[r²SCAN] Ba-Pt-Au-In compound Ba₂PtAuIn₄ (No. 38): states at the Fermi level = 0.52 per eV per atom
[r²SCAN+rVV10] BiMnSe3 (P21/m): states at the Fermi level = 0.34 per eV per atom
[r²SCAN] CoFeS3 (Cmc21): states at the Fermi level = 0.25 per eV per atom
[r²SCAN] Ti-V-Mo compound TiV₁₄Mo (No. 65): states at the Fermi level = 1.29 per eV per atom
[r²SCAN] Hf-V-Rh compound Hf₂V₃Rh (No. 166): states at the Fermi level = 0.44 per eV per atom
[r²SCAN] Ta₃C₂ (tantalum carbide) (No. 164): states at the Fermi level = 0.27 per eV per atom
[r²SCAN] La2ScHfPt2 (Ibam): states at the Fermi level = 0.95 per eV per atom
[r²SCAN] Sr-Ir-In-Ga compound SrIrIn₃Ga (No. 51): states at the Fermi level = 0.29 per eV per atom
[r²SCAN] Ca-Ga compound CaGa₈ (No. 139): states at the Fermi level = 0.35 per eV per atom
[r²SCAN] Zr-Nb-Mo compound ZrNb₄Mo (No. 12): states at the Fermi level = 1.19 per eV per atom
[r²SCAN] Mg₂Pt₃Ge (magnesium platinum germanide) (No. 194): states at the Fermi level = 0.31 per eV per atom
[r²SCAN] Ti-Ir-Zn compound Ti₃Ir₂Zn₃ (No. 189): states at the Fermi level = 0.56 per eV per atom